[DFT (r2SCAN)] LiNaCsH3 (Cmcm, No. 63): mean electron mass = 0.50 electron masses
[hybrid DFT (HSE06)] VNb3S6 (P6322, No. 182): mean electron mass = 2.50 electron masses
[r2SCAN+U] UMnPb2O6 (C2/m, No. 12): mean electron mass = 12.00 electron masses
[r2SCAN+rVV10] PaLa3K3S8 (R-3m, No. 166): mean electron mass = 1.30 electron masses
[DFT (LDA)] Zn4MgSSe4 (R3m, No. 160): mean electron mass = 0.12 electron masses
[DFT (LDA)] BiK2OF5 (I4mm, No. 107): mean electron mass = 0.79 electron masses
[DFT (PBEsol)] Al2GaInBAs5 (Cm, No. 8): mean electron mass = 0.32 electron masses
[r2SCAN+rVV10] C11H7BF9N3 (P21, No. 4): mean electron mass = 24.00 electron masses
[r2SCAN+rVV10] Rb2K2OAt2 (I4/mmm): mean electron mass = 0.30 electron masses
[r2SCAN+rVV10] C21H34O4SSi (P1, No. 1): mean electron mass = 8.60 electron masses
[r2SCAN+rVV10] Na2TlBiCl6 (R3): mean electron mass = 3.10 electron masses
[r2SCAN+rVV10] Bi2ZnMgNa2 (Ibam, No. 72): mean electron mass = 0.35 electron masses